Simulation summary

1. NbSiC2 [P63mc]: PET-OMat-S (machine-learned potential) unit cell volume (8 atoms) 99.94 Å³